{"compound": "BaCu2Sn2", "space_group": "C2/m", "method": "r2SCAN", "volume of the conventional unit cell (Z = 2) [Å³]": 243.5}
{"compound": "ZrMgSr2S5", "space_group": "Cmc21, #36", "method": "r2SCAN", "cell volume V [Å³]": 854.3, "number of atoms in the cell": 36}
{"compound": "GaNi3Y4", "space_group": "Pmm2, #25", "method": "r2SCAN", "cell volume [Å³]": 167.5, "number of formula units Z": 1}
{"compound": "Bi2CdCaK2", "space_group": "P-4m2, #115", "method": "PBEsol", "unit cell volume (Z = 1) [Å³]": 212.0}
{"compound": "Ca8Zn2In", "space_group": "Imm2", "method": "r2SCAN", "unit cell volume [Å³]": 712.8, "number of formula units Z": 2}
{"compound": "Ti2CN", "space_group": "Cmmm, #65", "method": "MACE-MPA-0 (machine-learned potential)", "unit cell volume [Å³]": 314.5, "number of formula units Z": 8, "volume per atom [Å³]": 9.829}
{"compound": "TiTa3Zr2N6", "space_group": "R32", "method": "BEEF-vdW", "volume of the unit cell (hexagonal axes, Z = 3) [Å³]": 397.6, "volume per atom [Å³]": 11.05}
{"compound": "TaCaCsO4", "space_group": "I-4, #82", "method": "r2SCAN", "cell volume (14 atoms) [Å³]": 360.2}
{"compound": "PtTiS2Se2", "space_group": "Cm, #8", "method": "rev-vdW-DF2", "unit cell volume [Å³]": 242.2, "number of atoms in the cell": 12}
{"compound": "CuTlBr4", "space_group": "P4/m, #83", "method": "r2SCAN", "cell volume (Z = 1) [Å³]": 201.5, "volume per atom [Å³]": 33.59}
{"compound": "Cu3Mg(OH)6Cl2", "space_group": "P-3m1", "method": "PBEsol", "volume of the unit cell [Å³]": 189.9, "number of atoms in the cell": 18}
{"compound": "Hg4SnSe5", "space_group": "I4/mmm", "method": "mBEEF", "unit cell volume (Z = 2) [Å³]": 485.9, "volume per atom [Å³]": 24.30}